[r²SCAN] HfNbSn (space group I4/mmm): unit cell volume = 250.6 Å³, number of formula units Z = 4